Computed values

columbium; r2SCAN+rVV10; average surface energy γ_avg of the Wulff particle: 2.597 J/m²; relative area of the most exposed facet family in the Wulff construction: 51 %; Wulff shape flatness: 1; Wulff shape elongation: 1; sphericity Ψ of the equilibrium particle shape: 0.97; energy of formation of a 5 nm nanocrystal: 0.359 eV per atom [measured: mean surface energy 2.1 J/m² (high temperature, near melting point)]
Hf3In2B4 (P-6m2); r2SCAN; average surface energy γ_avg of the Wulff particle: 0.96 J/m²; relative area of the most exposed facet family in the Wulff construction: 69 %; Wulff shape flatness: 4.13; Wulff shape elongation: 1; sphericity Ψ of the equilibrium particle shape: 0.66; energy of formation of a 5 nm nanocrystal: -0.598 eV per atom
rock-salt zirconium(IV) carbide; r2SCAN; average surface energy γ_avg of the Wulff particle: 1.71 J/m²; relative area of the most exposed facet family in the Wulff construction: 100 %; Wulff shape flatness: 1; Wulff shape elongation: 1; sphericity Ψ of the equilibrium particle shape: 0.81; energy of formation of a 5 nm nanocrystal: -0.794 eV per atom [measured: mean surface energy 0.9 J/m²]
europous fluoride (Pnma); r2SCAN; average surface energy γ_avg of the Wulff particle: 0.63 J/m²; relative area of the most exposed facet family in the Wulff construction: 36 %; Wulff shape flatness: 1.07; Wulff shape elongation: 1.02; sphericity Ψ of the equilibrium particle shape: 0.95; energy of formation of a 5 nm nanocrystal: -4.012 eV per atom
SbTe2Se6 (P-1); r2SCAN+rVV10; average surface energy γ_avg of the Wulff particle: 0.208 J/m²; relative area of the most exposed facet family in the Wulff construction: 30 %; Wulff shape flatness: 1.18; Wulff shape elongation: 1.91; sphericity Ψ of the equilibrium particle shape: 0.83; energy of formation of a 5 nm nanocrystal: 0.037 eV per atom
CuIn3As2Se2 (P-4m2); r2SCAN; average surface energy γ_avg of the Wulff particle: 0.40 J/m²; relative area of the most exposed facet family in the Wulff construction: 50 %; Wulff shape flatness: 2.22; Wulff shape elongation: 1; sphericity Ψ of the equilibrium particle shape: 0.81; energy of formation of a 5 nm nanocrystal: -0.367 eV per atom
KCa11Sb6 (P4/nmm); r2SCAN+rVV10; average surface energy γ_avg of the Wulff particle: 0.43 J/m²; relative area of the most exposed facet family in the Wulff construction: 56 %; Wulff shape flatness: 2.66; Wulff shape elongation: 1; sphericity Ψ of the equilibrium particle shape: 0.78; energy of formation of a 5 nm nanocrystal: -0.890 eV per atom
gold; r2SCAN+rVV10; average surface energy γ_avg of the Wulff particle: 1.297 J/m²; relative area of the most exposed facet family in the Wulff construction: 44 %; Wulff shape flatness: 1; Wulff shape elongation: 1; sphericity Ψ of the equilibrium particle shape: 0.96; energy of formation of a 5 nm nanocrystal: 0.176 eV per atom [measured: mean surface energy 1.4 J/m² (solid-vapor)]
HfTiN2 (C2/m); r2SCAN; average surface energy γ_avg of the Wulff particle: 1.608 J/m²; relative area of the most exposed facet family in the Wulff construction: 64 %; Wulff shape flatness: 1.03; Wulff shape elongation: 1.02; sphericity Ψ of the equilibrium particle shape: 0.82; energy of formation of a 5 nm nanocrystal: -1.740 eV per atom